According to DFT (PBEsol), MgHf2N3 in R3m has a density of 9.78 g/cm³ and a states at Fermi level of 0.18 per eV per atom.